Calculated properties

1. In3Al7Sb10 (space group Cm): r2SCAN+rVV10 magnetic moment 0.00 μB/atom
2. LaCrS3 (space group Pnma): DFT-r2SCAN magnetic moment 0.00 μB/atom
3. SrMnSi, (100) film, about 10 Å thick (on the ordered crystal's own axes), with La for the outermost Sr: DFT-r2SCAN magnetic moment 0.65 μB/atom
4. CaV4O6 (space group Cmcm): DFT-HSE06 magnetic moment 0.00 μB/atom
5. CoNi3Au3In3 (space group P3m1): DFT-r2SCAN magnetic moment 0.15 μB/atom
6. RbCrF6 (space group R-3): r2SCAN+rVV10 magnetic moment 0.12 μB/atom
7. Ca3SnTe2Br4 (space group R3m): HSE06+D3 magnetic moment 0.00 μB/atom
8. Y2FeSbO7 (space group Imma): DFT-r2SCAN magnetic moment 0.00 μB/atom
9. Sc5GaS4 (space group I4/m): DFT-r2SCAN magnetic moment 0.00 μB/atom
10. Re2Sn2S7Se (space group P3m1): r2SCAN+rVV10 magnetic moment 0.44 μB/atom
11. RbK3Pt2As2 (space group Pm): r2SCAN+rVV10 magnetic moment 0.12 μB/atom
12. Sc2CoIn (space group P4/mmm): DFT-r2SCAN magnetic moment 0.25 μB/atom